Computed values

According to DFT-PBE, YSr3Si8 [R32, #155] has a volume of the conventional unit cell (hexagonal axes) of 819.9 Å³ and a number of atoms in the cell of 36.